Computed values

Rb4BrCl3 [Pm-3m] | GGA-PBEsol | mean electronic relative permittivity: 2.439 | mean linear thermal expansion coefficient at 300 K: 38.73 10⁻⁶/K | mean Grüneisen parameter at 300 K: 1.645 | heat capacity at constant pressure at 300 K: 207.84 J/(mol K) | entropy at 298.15 K: 396.32 J/(mol K) | long-wavelength refractive index (mean over directions): 1.562
ordered Ba₀.₂₅Sr₀.₇₅Cl₂ [Pm-3m] | GGA-PBEsol | mean electronic relative permittivity: 3.029 | mean linear thermal expansion coefficient at 300 K: 22.82 10⁻⁶/K | mean Grüneisen parameter at 300 K: 1.808 | heat capacity at constant pressure at 300 K: 74.82 J/(mol K) | entropy at 298.15 K: 116.22 J/(mol K) | long-wavelength refractive index (mean over directions): 1.740
ordered NaI₀.₂₅Br₀.₇₅ [Pm-3m] | LDA | mean electronic relative permittivity: 3.200 | mean linear thermal expansion coefficient at 300 K: 35.83 10⁻⁶/K | mean Grüneisen parameter at 300 K: 1.737 | heat capacity at constant pressure at 300 K: 51.20 J/(mol K) | entropy at 298.15 K: 86.92 J/(mol K) | long-wavelength refractive index (mean over directions): 1.789
ordered RbBr₀.₇₅Cl₀.₂₅ [Pm-3m] | GGA-PBEsol | mean electronic relative permittivity: 2.536 | mean linear thermal expansion coefficient at 300 K: 40.18 10⁻⁶/K | mean Grüneisen parameter at 300 K: 1.665 | heat capacity at constant pressure at 300 K: 52.30 J/(mol K) | entropy at 298.15 K: 105.64 J/(mol K) | long-wavelength refractive index (mean over directions): 1.593